DFT results

Q: What does r2SCAN with HSE06 band edges give for GaN(0001) with a VIr overlayer (remark: this method failed its lab check)?
A: The n-type SBH is 1.15 eV and the p-type SBH is 2.01 eV.

Task: estimate the r2SCAN result for La5YAu4In2 (space group I4mm).
Answer: lowest optical phonon frequency at Γ (imaginary shown as negative) 21.85 cm^-1

Q: What does r2SCAN+U give for Sr3CoRhO6 (space group C2/c)?
A: The average phonon frequency of the Sr atoms is 148 cm^-1, the average phonon frequency of the Co atoms is 161 cm^-1, the average phonon frequency of the Rh atoms is 259 cm^-1 and the average phonon frequency of the O atoms is 384 cm^-1.

Q: What does PET-OMAD-S (machine-learned potential) give for Pd7Pb (space group I4/mmm)?
A: The formation energy is -0.14 eV per atom.

Q: What does optB88-vdW give for a Sn dopant on an In site (Sn_In) in ordered PdIn0.5Ga0.5 (space group P63/mmc) (1 in 8)?
A: The electronic density of states near the Fermi level (within about 0.4 eV) is 0.279 states/eV per atom.

Task: estimate the r2SCAN+rVV10 result for BaAg2ZrBr8 (space group P-1).
Answer: energy separation between the two highest valence bands 0.15 eV

Task: estimate the PBEsol result for ordered Mg0.5Cd0.5SiSbP (space group C2).
Answer: volume 24.8 Å^3/atom

Task: estimate the r2SCAN+rVV10 result for Sb9Ge8Te83 glass (remark: a learned potential made the glass; its conductivities tend to be high).
Answer: κ_min (Cahill-Pohl, 300 K) 0.23 W/(m K), high-temperature limit of the Cahill-Pohl minimum thermal conductivity 0.24 W/(m K), longitudinal sound velocity 2.20 km/s and transverse sound velocity 1.20 km/s

Task: estimate the r2SCAN result for ScZrP (space group Pnma).
Answer: free-carrier plasma frequency 2.03 eV, rms band velocity at the Fermi level 2.17 ×10⁵ m/s, ρ0λ product 29.0 ×10⁻¹⁶ Ω m², lowest plasma frequency ωp 2.00 eV, maximum plasma frequency 2.04 eV and ρλ product along the best axis 27.7 ×10⁻¹⁶ Ω m²

Q: What does HSE06 give for the (0 0 1) face of CaLa2O4 (space group Pnma) (O termination above O and Ca, from the bulk band edges)?
A: The E_vac − E_VBM is 6.00 eV.

Task: estimate the r2SCAN result for Hf3NiGa2Al3 (space group P-62m).
Answer: resistivity–mean free path product along the worst axis 24.4 ×10⁻¹⁶ Ω m²

Task: estimate the r2SCAN+rVV10 result for Y2PbAt2 (space group R-3m).
Answer: electron density-of-states effective mass 2.7 m₀, conduction-band effective DOS at 300 K 1.1e+20 cm^-3, spacing of the two lowest CBs 1.66 eV, mh* 0.69 m₀, mdh* 1.5 m₀ and effective DOS Nv (T = 300 K) 4.5e+19 cm^-3

Task: estimate the r2SCAN result for YScCo2Ga (space group Imm2).
Answer: free-carrier plasma frequency 2.21 eV, rms band velocity at the Fermi level 2.15 ×10⁵ m/s, ρ0λ product 23.8 ×10⁻¹⁶ Ω m², lowest plasma frequency ωp 1.61 eV, maximum plasma frequency 2.62 eV and ρλ product along the best axis 18.3 ×10⁻¹⁶ Ω m²

Task: estimate the r2SCAN result for Y6C2PS3 (space group C2/m).
Answer: interband contribution to ε2 at 3 eV 5.2 and interband contribution to ε2 at 5 eV 6.6

Task: estimate the r2SCAN+SOC result for N substituting for S (site 2 of 4) in a sheet of TaMo3S4Se4 (1 in 12) (remark: doubtful: it includes the strain energy of another functional's geometry).
Answer: substitution energy 1.55 eV

Q: What does r2SCAN with HSE06 band edges give for a native O interstitial (O_i) in Sn(SeO3)2 (space group P21/c) (in the growth that favours it most)?
A: The formation energy (charge +2, Fermi level at VBM) is 1.23 eV, the formation energy (charge +1, Fermi level at VBM) is 1.66 eV, the formation energy (charge 0, Fermi level at VBM) is 1.76 eV and the formation energy (charge -2, Fermi level at VBM) is 8.58 eV.